DFT results

Formula; Symmetry; Method; M_tot [μB per formula unit]
Cs3CuBi2; C2/m; r²SCAN; 0.00